DFT results

Crystal; Symmetry; Functional; Result
SnNi2Mg6; Immm; DFT-r2SCAN; "unit cell volume 687.2 Å³; number of formula units Z 4"
WMo2Cr3B6; C2; MS0; "unit cell volume (24 atoms) 222.6 Å³; volume per atom 9.274 Å³"
RuTeSe; P213; DFT-HSE06; unit cell volume (12 atoms) 235.0 Å³
ReLi5O5; C2/m; DFT-r2SCAN; "unit cell volume 205.5 Å³; number of formula units Z 2"
Cs2CaNb2O7; I4/mmm; DFT-r2SCAN; "unit cell volume (Z = 2) 385.0 Å³; volume per atom 16.04 Å³"
Zn3HgSb8; P21; r²SCAN+rVV10; "unit cell volume 760.1 Å³; number of formula units Z 2; volume per atom 31.67 Å³"
Cs2H2SSe; Pm; PET-MAD-S 1.6 (machine-learned potential); "unit cell volume (Z = 1) 192.9 Å³; volume per atom 32.15 Å³"
GaInP2; R-3m; vdW-DF-cx; "unit cell volume (hexagonal axes) 229.6 Å³; number of formula units Z 3; volume per atom 19.13 Å³"
GeSi4C5; I-4m2; PET-OMAD-S (machine-learned potential); "unit cell volume 212.8 Å³; number of formula units Z 2; volume per atom 10.64 Å³"
cubic Cs2NaAlF6; Fm-3m; DFT-PBEsol; "unit cell volume 630.0 Å³; number of atoms in the cell 40"
Zn3CdSe4; P-43m; DFT-PBEsol; "unit cell volume 190.6 Å³; number of formula units Z 1; volume per atom 23.82 Å³"
Zn17Lu2; R-3m; DFT-PBE; unit cell volume (hexagonal axes, 57 atoms) 906.1 Å³
ordered HgS0.6Se0.4; R3m; PET-MAD-S 1.6 (machine-learned potential); "unit cell volume (hexagonal axes, 30 atoms) 826.9 Å³; volume per atom 27.56 Å³"
PtMo3S4Te4; P2/m; rev-vdW-DF2; "unit cell volume 299.0 Å³; number of atoms in the cell 12"
Rh2LiP; Fm-3m; DFT-r2SCAN; "unit cell volume 186.4 Å³; number of atoms in the cell 16"
Ir2SbAsTe2; P21; DFT-r2SCAN; "unit cell volume (12 atoms) 253.9 Å³; volume per atom 21.16 Å³"
Co2ZrMg; Fm-3m; r²SCAN+rVV10; unit cell volume (Z = 4) 227.8 Å³
PaRbS3; Pnma; DFT-r2SCAN; "unit cell volume 596.8 Å³; number of formula units Z 4; volume per atom 29.84 Å³"
Lu2In3Al3; Pmm2; PET-OMAD-S (machine-learned potential); "unit cell volume 165.8 Å³; number of atoms in the cell 8; volume per atom 20.72 Å³"
GaCu4Ge; Imma; DFT-r2SCAN; "unit cell volume (24 atoms) 308.6 Å³; volume per atom 12.86 Å³"
Au5MgSr; I-4m2; r²SCAN+D4; unit cell volume (14 atoms) 279.3 Å³
Zr2NCl; P-6m2; PET-OMat-S (machine-learned potential); unit cell volume (4 atoms) 61.39 Å³
ordered Al0.5In0.5P0.25As0.25Sb0.5; Fmm2; r²SCAN+D3(BJ); unit cell volume (32 atoms) 882.3 Å³
Mg2SeS; P-4m2; DFT-HSE06; "unit cell volume 97.45 Å³; number of formula units Z 1; volume per atom 24.36 Å³"